DFT results

With r2SCAN, we obtain for SrVN2 [P21/c, monoclinic] a computed smallest direct band-gap energy E_g,dir of 0.46 eV.
Calculations on Ba3Si2B6O16 [P-1, triclinic] with r2SCAN yield a computed smallest direct band-gap energy E_g,dir of 6.34 eV.
With HSE06, we obtain for lorándite TlAsS2 a computed smallest direct band-gap energy E_g,dir of 2.53 eV. When TlAsS2 (P21/c) is measured, the band gap is 1.8 eV (lorandite).
Calculations on C13H14N2O6 [P1, triclinic] with HSE06 yield a computed smallest direct band-gap energy E_g,dir of 2.40 eV and a computed E_g^SOC of 2.40 eV.